Calculated properties

Within r²SCAN, La8NiIr3Au4 (R-3m, no. 166) is found to have a DOS(E_F) (with SOC) of 0.53 per eV per atom.

La2Mg4RuAg (Amm2) was studied in r²SCAN, where its ρλ along the worst axis equals 31.3 ×10⁻¹⁶ Ω m².

Within r²SCAN, Hf4Zn2In5 (P2/m) is found to have an Im ε_inter at ħω = 0.5 eV of 50, an Im ε_inter at ħω = 0.75 eV of 37, an Im ε_inter at ħω = 1 eV of 32, an Im ε_inter at ħω = 1.25 eV of 31, an Im ε_inter at ħω = 1.5 eV of 28 and an Im ε_inter at ħω = 2 eV of 24.

Ru4PtCu3Al8 (Amm2) was studied in GGA-PBEsol, where its DOS within ~0.4 eV of E_F equals 0.323 states/eV per atom.

Within r²SCAN, LiY4Ru3 (P4/mmm, no. 123) is found to have an unscreened Drude plasma energy of 4.03 eV, a lowest of the three principal unscreened plasma energies of 3.71 eV, an energy of the lowest-lying plasmon of 10.90 eV, a LSPR quality factor −ε′/ε″ (λ = 633 nm) of 0.06, a solar-weighted absorptance of an optically thick sample of 43 % and a luminous transmittance of a 10 nm thick film of 27 %.

Within r2SCAN+rVV10, Al2S2IBr (Cm, no. 8) is found to have a nearest-neighbour bond length d(Al–Br) of 2.26 Å, a nearest-neighbour bond length d(Al–S) of 2.31 Å and a nearest-neighbour bond length d(Al–I) of 2.47 Å.

Within r2SCAN shifted to the HSE06 gap, YAgZnF6 (P-31c, no. 163) is found to have an index of refraction at 589 nm for light polarized perpendicular to the c-axis of 1.53 and an index of refraction for c-polarized light (589 nm) of 1.50.

Within r²SCAN, TaRuRhCu (F-43m, no. 216) is found to have a DOS at E_F of 1.00 per eV per atom.